Computed values

compound; symmetry; functional; unit-cell volume (Z = 4) [Å³]; volume per atom [Å³]
Cu1 Ni1 O2; C2/c, No. 15; DFT (PBEsol); 161.9; 10.12